Ti4VFe3 in P4/mmm was studied in DFT (r2SCAN), where its magnetic moment equals 0.00 μB/formula unit.
Mn<sub>3</sub>Fe<sub>5</sub> in R32, rhombohedral was studied in DFT (PBEsol) (remark: doubtful: the cell isn't fully relaxed; another spin order may be lower), where its net magnetic moment per formula unit equals 6.70 μB.
Y<sub>2</sub>Sc<sub>2</sub>Ge<sub>2</sub>C in I4/mmm, tetragonal was studied in DFT (r2SCAN), where its total magnetic moment per formula unit equals 0.00 μB.
Within DFT (r2SCAN), ErRe<sub>2</sub>Si<sub>2</sub> in Pmmn, orthorhombic (remark: 4f moments left out) is found to have a net magnetic moment per formula unit of 0.00 μB.
Within r2SCAN+U, Fe<sub>3</sub>ScO<sub>6</sub> in Ia-3, cubic is found to have a total magnetic moment of 0.00 μB per formula unit.
Within r2SCAN+rVV10, CuICl<sub>2</sub> in P-1, triclinic is found to have a total magnetic moment per formula unit of 0.00 μB.
Within DFT (r2SCAN), Ti<sub>3</sub>Fe<sub>3</sub>Ge<sub>2</sub>Si in P-62m, hexagonal is found to have a net magnetic moment of 0.00 μB per formula unit.
Within DFT (r2SCAN), MgTa<sub>2</sub>Mn in P4/nmm, tetragonal (remark: the magnetic order is undecided) is found to have a total magnetic moment per formula unit of 0.00 μB.
CoFe in Cmmm was studied in LAK, where its net magnetic moment per formula unit equals 4.68 μB.
TbMnO<sub>3</sub> in Pnma, orthorhombic was studied in vdW-DF-cx (remark: in its own antiferromagnetic order; 4f moments left out), where its net moment equals 0.00 μB/formula unit.
Within r2SCAN+rVV10, YC<sub>3</sub>N<sub>5</sub> in P2/m, monoclinic is found to have a magnetic moment of 0.00 μB/formula unit.
cubic LaInO<sub>3</sub> was studied in DFT (r2SCAN), where its total magnetic moment equals 0.00 μB/formula unit.
CuMg<sub>2</sub>InSe<sub>4</sub> in I-42m, tetragonal was studied in r2SCAN+rVV10, where its magnetic moment equals 0.00 μB/formula unit.
Within DFT (r2SCAN), FeTi<sub>2</sub>Si<sub>2</sub> in P4/mbm, tetragonal (remark: other calculations of this phase find no net moment) is found to have a net moment of 1.91 μB/formula unit.
Within r2SCAN+U, Fe4Ga3AlO12 in Pm is found to have a magnetic moment per formula unit of 0.00 μB.
MnTa<sub>2</sub>O<sub>6</sub> in P4<sub>2</sub>/mnm, tetragonal was studied in r2SCAN+U, where its magnetic moment per formula unit equals 0.00 μB.
NaMnO<sub>2</sub> in I4<sub>1</sub>/a, tetragonal was studied in DFT (PBE), where its magnetic moment equals 0.00 μB/formula unit.
NaMn<sub>4</sub>Ge<sub>2</sub> in P4/nmm, tetragonal was studied in DFT (r2SCAN), where its net magnetic moment equals 0.00 μB per formula unit.
Ca<sub>4</sub>Ge<sub>2</sub>O in P2<sub>1</sub>/m, monoclinic was studied in DFT (r2SCAN), where its net magnetic moment equals 0.00 μB per formula unit.
Within r2SCAN+rVV10, MgZn<sub>4</sub>Te<sub>5</sub> in P3m1, trigonal is found to have a magnetic moment of 0.00 μB per formula unit.
Within r2SCAN+U, NiAu2ZrO4 in Pm (remark: the magnetic order is undecided) is found to have a total magnetic moment of 1.30 μB per formula unit.
K<sub>3</sub>Sb<sub>4</sub>As<sub>3</sub> in P-3, trigonal was studied in DFT (PBE), where its magnetic moment per formula unit equals 0.00 μB.
Within DFT (r2SCAN), KRh<sub>2</sub>Te<sub>2</sub> in I4/mmm, tetragonal is found to have a magnetic moment of 0.9 μB per formula unit.
Within HSEsol, KCuTe in P6<sub>3</sub>/mmc, hexagonal is found to have a total magnetic moment of 0.00 μB per formula unit.